First-principles data

We ran r2SCAN on the 119Sn nuclear gamma resonance (NGR) spectrum of GaSn (Pm$\bar{3}$m) and found that its isomer shift against CaSnO3 or SnO2 (Sn) is 2.80 mm/s and its quadrupole splitting (Sn) is 0.00 mm/s. We ran r2SCAN+rVV10 on the 119Sn nuclear gamma resonance (NGR) spectrum of Sn$_{2}$Sb$_{2}$Te$_{5}$ (P$\bar{3}$m1) and found that its isomer shift against CaSnO3 or SnO2 (Sn) is 3.03 mm/s, its quadrupole splitting (Sn) is 0.39 mm/s, its field gradient Vzz (Sn) is -4.66 ×10²¹ V/m² and its field gradient's asymmetry (Sn) is 0.00.